1. Si2HCl5 (P21/c): SevenNet-0+D3(BJ) (machine-learned potential) V/N 27 Å³/atom
2. tetragonal Ta$_{4}$N$_{3}$ (I4/mmm, No. 139): DFT-r2SCAN V/N 12 Å³/atom
3. rhombohedral ZnGaInO$_{4}$ (R3m, No. 160): PET-OMAD-S+D3(BJ) (machine-learned potential) V/N 12 Å³/atom
4. HfNiCuIn (F-43m): DFT-HSE06 V/N 16 Å³/atom
5. tetragonal AgFeY$_{2}$C (P4/mmm, No. 123): DFT-r2SCAN V/N 19 Å³/atom
6. HfPtCu2 (P4/mmm): SCAN V/N 15 Å³/atom
7. tetragonal Zr$_{4}$Sc (I4/m, No. 87): DFT-HSE06 V/N 23 Å³/atom
8. tetragonal GaCd$_{2}$LiTe$_{4}$ (I$\bar{4}$, No. 82): DFT-HSE06 V/N 32 Å³/atom
9. rhombohedral AlSiS (R$\bar{3}$m, No. 166), at 4 GPa: rev-vdW-DF2 V/N 20 Å³/atom
10. monoclinic Co$_{2}$Ti$_{6}$N (P2$_{1}$/c, No. 14): DFT-r2SCAN V/N 14 Å³/atom
11. monoclinic ordered BeHg$_{0.5}$Zn$_{1.5}$S$_{3}$ (C2, No. 5): PET-MAD-S 1.6+D3(BJ) (machine-learned potential) V/N 18 Å³/atom
12. tetragonal Sn$_{2}$AgRhLi$_{4}$ (P$\bar{4}$m2, No. 115): DFT-r2SCAN V/N 16 Å³/atom
13. Cu3Au8Al2 (Cmmm): DFT-r2SCAN V/N 17 Å³/atom
14. orthorhombic WGe$_{5}$C$_{6}$ (C222, No. 21): r²SCAN+SOC V/N 12 Å³/atom
15. CdZnSnTe4 (I-4): DFT-r2SCAN V/N 34 Å³/atom
16. rhombohedral Ga$_{8}$InZn$_{6}$ (R$\bar{3}$, No. 148): DFT-r2SCAN V/N 18 Å³/atom
17. rhombohedral InAg$_{5}$ (R32, No. 155): PET-MAD-S 1.6 (machine-learned potential) V/N 18 Å³/atom
18. cubic Pd$_{4}$Cu$_{3}$AgO$_{12}$ (Im$\bar{3}$, No. 204): r²SCAN+U V/N 10 Å³/atom
19. tetragonal PtPd$_{2}$ (I4/mmm, No. 139): DFT-r2SCAN V/N 15 Å³/atom
20. tetragonal GaIn$_{2}$As$_{3}$ (I$\bar{4}$m2, No. 119): r²SCAN+rVV10 V/N 26 Å³/atom
21. TaVZr2Se8 (P-1): r²SCAN+rVV10 V/N 24 Å³/atom
22. cubic CdLa$_{2}$Si (Fm$\bar{3}$m, No. 225): MACE-MPA-0 (machine-learned potential) V/N 28 Å³/atom
23. rhombohedral NiZnF$_{6}$ (R$\bar{3}$, No. 148): r²SCAN+U V/N 11 Å³/atom
24. tetragonal RhMn$_{4}$Nb$_{5}$ (P4/mmm, No. 123): SCAN+rVV10 V/N 14 Å³/atom